{"formula": "Ti4CoAl3", "sg": "Cm", "case": "point defect Pt_{Co}, 1 in 5", "xc": "vdW-DF-C09", "density of electronic states g(E) within roughly 0.4 eV on either side of the Fermi level [states/eV per atom]": 0.948}
{"formula": "SrMgZn2Si2", "sg": "C2/m", "xc": "PBEsol", "density of electronic states g(E) within roughly 0.4 eV on either side of the Fermi level [states/eV per atom]": 0.217}
{"formula": "Zr5Te6", "sg": "P-3m1", "case": "point defect Nb_{Zr} (site 1 of 4), 1 in 15", "xc": "MS1", "density of electronic states g(E) within roughly 0.4 eV on either side of the Fermi level [states/eV per atom]": 0.608}
{"formula": "La3Fe6Si2Ge", "sg": "C2/m", "xc": "r2SCAN+rVV10", "density of electronic states g(E) within roughly 0.4 eV on either side of the Fermi level [states/eV per atom]": 0.755, "DOS spin polarization near EF [%]": -19.64, "highest spin moment of any atom [μ_B]": 2.224}